Simulation summary

| compound | space group | case | method | remark | result |
|---|---|---|---|---|---|
| MgTiO(BO3) | P2_1/c, monoclinic | - | r2SCAN+U | - | average QTAIM charge of Mg 1.77 e; average QTAIM charge of Ti 2.05 e; average QTAIM charge of B 2.41 e; average QTAIM charge of O -1.56 e |
| PtAlGe | F-43m, cubic | - | DFT-r2SCAN | - | Pt 5d partial density of states at the Fermi level per eV per Pt atom 0.16; Al 3p partial density of states at the Fermi level per eV per Al atom 0.25; Ge 4s partial density of states at the Fermi level per eV per Ge atom 0.053; Ge 4p partial density of states at the Fermi level per eV per Ge atom 0.45 |
| La3SiTe2 | I4/mmm, tetragonal | - | r2SCAN+rVV10 | - | volumetric mass density 5.91 g/cm3; energy above the lowest-energy combination of other phases 52 meV per atom; crystal binding energy relative to isolated atoms 5.28 eV per atom; Fermi-level density of states 0.48 per eV per atom |
| SrMn2Si2 | I4/mmm, tetragonal | - | DFT-r2SCAN | - | Sr 4d partial density of states at the Fermi level per eV per Sr atom 0.15; Mn 3d partial density of states at the Fermi level per eV per Mn atom 0.32; Si 3p partial density of states at the Fermi level per eV per Si atom 0.12 |
| CsAgNpS3 | Cmcm, orthorhombic | - | r2SCAN+rVV10 | - | centroid of the occupied Np 5f PDOS (E_VBM = 0) -0.79 eV; S 3p electron count per atom (filled states) 4.7; centroid of the occupied S 3p PDOS (E_VBM = 0) -2.31 eV |
| AgGaTeSe | I212121 | - | DFT-r2SCAN | - | bulk modulus B0 50 GPa |
| VGe | P2_13, cubic | - | DFT-r2SCAN | - | stiffness coefficient c11 286 GPa; stiffness coefficient c12 109 GPa; stiffness coefficient c44 70.8 GPa |
| FeCoP | Pnma, orthorhombic | - | DFT-r2SCAN | - | site-resolved magnetic moment (Fe) 2.15 μ_B; site-resolved magnetic moment (Co) 0.15 μ_B; site-resolved magnetic moment (P) -0.04 μ_B |
| MgHfIn2 | P4/mmm, tetragonal | - | DFT-r2SCAN | - | imaginary part of the dielectric constant due to interband transitions at 0.5 eV 43; imaginary part of the dielectric constant due to interband transitions at 0.75 eV 39; imaginary part of the dielectric constant due to interband transitions at 1 eV 46; imaginary part of the dielectric constant due to interband transitions at 1.25 eV 29; imaginary part of the dielectric constant due to interband transitions at 1.5 eV 23; imaginary part of the dielectric constant due to interband transitions at 2 eV 30 |
| Mn4CrTe8 | C2/m | - | r2SCAN+rVV10 | - | shear modulus μ 23.3 GPa; E-modulus 59.5 GPa; Poisson's ratio σ 0.28; volumetric mass density 6.44 g/cm3; bulk modulus B 43.7 GPa; universal elastic anisotropy index 0.41 |
| Cd2Sn2SbAs3 | C2, monoclinic | - | GW (G0W0 from HSE06) | - | calculated smallest direct band-gap energy Eg,dir 0.18 eV; quasiparticle weight at the valence band maximum 0.74; Z(CBM) 0.76 |
| CH3O3PSn | P2_1/c, monoclinic | - | r2SCAN+rVV10 | - | C 2p electron count per atom (filled states) 3.6; centroid of the occupied C 2p PDOS (E_VBM = 0) -4.48 eV; P 3p electron count per atom (filled states) 1.2; centroid of the occupied P 3p PDOS (E_VBM = 0) -5.43 eV; O 2p electron count per atom (filled states) 5.0; centroid of the occupied O 2p PDOS (E_VBM = 0) -3.43 eV |
| Mn3Al | Fm-3m, cubic | - | DFT-r2SCAN | - | volume-normalised absorption cross-section of a small spherical particle in water over 400–700 nm 15 μm²/μm³; volume-normalised absorption cross-section of a small spherical particle in water over 700–1350 nm 8.9 μm²/μm³ |
| Sc2S | P-3m1, trigonal | ε_[1-100] = +3.6%, uniaxial | WC | - | lowest optical-branch frequency at the BZ center (negative for an imaginary mode) 177.0 cm^-1 |
| Ti3Se4 | P6_3/m, hexagonal | substitutional germanium on the titanium site, 1/12 substitution | rev-vdW-DF2 | doubtful: it includes the strain energy of another functional's geometry | ΔE_sub 3.2 eV |
| (NH4)6Sb4(SO4)3F12 | P3 | - | B3LYP | it relaxed far from the starting structure | calculated smallest direct band-gap energy Eg,dir 5.95 eV |
| Y2PdGa12 | P4/nbm, tetragonal | - | DFT-r2SCAN | - | average QTAIM charge of Y 1.64 e; average QTAIM charge of Pd -0.97 e; average QTAIM charge of Ga -0.19 e |
| CaPdAs | Pnma, orthorhombic | - | DFT-r2SCAN | - | As quadrupolar coupling constant CQ (absolute value) 53.6 MHz; highest nuclear quadrupole resonance frequency of arsenic 27.3 MHz |
| Sr2AuGa3 | P-6m2, hexagonal | - | DFT-r2SCAN | - | site-resolved magnetic moment (Sr) 0.04 μ_B; site-resolved magnetic moment (Au) 0.03 μ_B |
| Fe3GeO4 | I-42m | - | HSEsol | not the ground state | net magnetization 1.5 Bohr magnetons per atom |
| PdNiF6 | R-3, rhombohedral | (10-10) facet, film 7.1 angstroms in thickness | DFT-PBEsol | - | maximum local spin moment 1.672 μ_B |
| ZnAl2Se2S2 | C2, monoclinic | - | DFT-r2SCAN | - | Kurtz–Perry effective second-harmonic generation coefficient dKP 8.57 pm/V; largest second-harmonic generation d coefficient for all-parallel polarisations 12.1 pm/V; Miller's ratio 0.117 pm/V |
| La4Sb2AsN2 | C2/m | - | r2SCAN+rVV10 | metallic, and in good metals electrons carry most of the heat | Pugh's ductility index (B/G) 1.77; longitudinal speed of sound 3.61 km/s; transverse wave speed cT 2.05 km/s; average elastic wave velocity vm 2.28 km/s; Debye temperature TD 218 K; minimum lattice thermal conductivity 0.44 W/(m·K) |
| SrGaAlSe4 | P4/nbm | (100) surface, 3.8 Å film | DFT-r2SCAN | - | surface energy 0.3 J/m2 |
| vertical HfSSe/PtS2 heterostructure of monolayers | - | - | r2SCAN+rVV10 with HSE06 band edges | - | conduction-band edge of HfSSe above that of PtS2 -0.519 eV |
| SnS2 | I-42d, tetragonal | - | r2SCAN+rVV10 | - | energy spacing of the two uppermost valence bands 0.08 eV |
| Rb2Ho2HfS6 | C2/m | - | r2SCAN+rVV10 | - | closest Hf–S contact distance 2.57 Å; closest Ho–S contact distance 2.71 Å; closest Rb–S contact distance 3.28 Å |
| MoFe3 | Fm-3m | - | DFT-r2SCAN | metallic, and in good metals electrons carry most of the heat | Pugh's ductility index (B/G) 2.17; longitudinal speed of sound 6.11 km/s; transverse wave speed cT 3.26 km/s; average elastic wave velocity vm 3.65 km/s; Debye temperature TD 467 K; minimum lattice thermal conductivity 1.3 W/(m·K) |
| TlCrOsO6 | P312, trigonal | - | DFT-r2SCAN | - | net magnetization 0.0 Bohr magnetons per atom |
| Mn2F7 | C2/c, monoclinic | - | r2SCAN+U+rVV10 | - | E above hull 75 meV per atom; volumetric mass density 3.60 g/cm3 |
| C6H4Ag2N4 | P21/c | electrons | r2SCAN + SOC | - | Seebeck coefficient S at T = 300 K and doping concentration 1e+18 cm⁻³ -596 μV/K; Seebeck coefficient S at T = 300 K and doping concentration 1e+19 cm⁻³ -398 μV/K; Seebeck coefficient S at T = 300 K and doping concentration 1e+20 cm⁻³ -203 μV/K; Seebeck coefficient S at T = 300 K and doping concentration 1e+21 cm⁻³ -40 μV/K |
| K2HgSiSe4 | I-42m, tetragonal | ε_[001] = +2.4%, uniaxial | DFT-r2SCAN | without LO-TO splitting | highest-frequency Γ mode without LO–TO splitting 395 cm^-1 |